Computed values

## NbNi4Al3 [R-3m]
r²SCAN results
reflectance (450 nm): 49 %
reflectance (550 nm): 48 %
reflectance (633 nm): 48 %
reflectance (650 nm): 48 %

## Sc3Zr [Imm2]
r²SCAN results
reflectance (450 nm): 58 %
reflectance (550 nm): 55 %
reflectance (633 nm): 56 %
reflectance (650 nm): 55 %

## Ca2AgAu3Ge4 [P-4m2]
r²SCAN results
reflectance (450 nm): 39 %
reflectance (550 nm): 46 %
reflectance (633 nm): 59 %
reflectance (650 nm): 60 %

## Mg3Pt4Cu [P4/mmm]
r²SCAN results
reflectance (450 nm): 56 %
reflectance (550 nm): 58 %
reflectance (633 nm): 58 %
reflectance (650 nm): 58 %

## YRh3Zn2 [P6/mmm]
r²SCAN results
reflectance (450 nm): 55 %
reflectance (550 nm): 62 %
reflectance (633 nm): 67 %
reflectance (650 nm): 68 %

## SnSbSe3 [P21/m]
r2SCAN+rVV10 results
reflectance (450 nm): 48 %
reflectance (550 nm): 48 %
reflectance (633 nm): 49 %
reflectance (650 nm): 49 %

## orthorhombic copper monoselenide
r2SCAN+rVV10 results
reflectance (450 nm): 32 %
reflectance (550 nm): 39 %
reflectance (633 nm): 34 %
reflectance (650 nm): 33 %

## SrCa2Ag2 [I4/mmm]
r²SCAN results
reflectance (450 nm): 65 %
reflectance (550 nm): 72 %
reflectance (633 nm): 75 %
reflectance (650 nm): 76 %

## Sc2Rh3In [P4/mmm]
r²SCAN results
reflectance (450 nm): 34 %
reflectance (550 nm): 44 %
reflectance (633 nm): 51 %
reflectance (650 nm): 52 %

## Au3Ge2Bi2 [C2/m]
r2SCAN+rVV10 results
reflectance (450 nm): 61 %
reflectance (550 nm): 68 %
reflectance (633 nm): 71 %
reflectance (650 nm): 72 %

## TaNbSe4 [P-6m2]
r2SCAN+rVV10 results
reflectance (450 nm): 36 %
reflectance (550 nm): 32 %
reflectance (633 nm): 30 %
reflectance (650 nm): 30 %

## Sc2Mo3Si4 [P21/c]
r²SCAN results
reflectance (450 nm): 49 %
reflectance (550 nm): 50 %
reflectance (633 nm): 51 %
reflectance (650 nm): 51 %

## A15 triniobium aluminide
r²SCAN results
reflectance (450 nm): 54 %
reflectance (550 nm): 60 %
reflectance (633 nm): 61 %
reflectance (650 nm): 61 %

## YbCoGa5 [P4/mmm]
r²SCAN results
reflectance (450 nm): 63 %
reflectance (550 nm): 55 %
reflectance (633 nm): 53 %
reflectance (650 nm): 53 %

## Sc6Sb3As2Te [C2/m]
r²SCAN results
reflectance (450 nm): 44 %
reflectance (550 nm): 39 %
reflectance (633 nm): 40 %
reflectance (650 nm): 41 %

## BiHfGe2O8 [I-4m2]
r²SCAN results
reflectance (450 nm): 13 %
reflectance (550 nm): 14 %
reflectance (633 nm): 14 %
reflectance (650 nm): 13 %